r2SCAN+SOC gives rock salt yttrium monotelluride (Fm-3m) a unit cell volume of 234.4 Å³ and a number of atoms in the cell of 8.
r²SCAN predicts that MgO₆Ra₂Te (R-3m) has a volume of the unit cell (hexagonal axes) of 882.0 Å³ and a number of formula units Z of 6.
PBEsol gives SbNbC2 (P63mc) (remark: doubtful: it relaxed to a cell whose proportions differ from the given one's by over 8%) a volume of the conventional unit cell (8 atoms) of 143.4 Å³ and a volume per atom of 17.92 Å³.
r2SCAN+D4 gives rhombohedral yttrium oxide fluoride (R-3m) a cell volume V (hexagonal axes, Z = 6) of 234.5 Å³.